DFT results

1. ZrHfPbCaO6 (space group Cm): HSE06 hybrid DFT (remark: doubtful: the cell and its end members may not have kept one structure) mixing enthalpy with respect to Imm2 CaPbHf2O6 and Imm2 CaPbZr2O6 0.034 meV/atom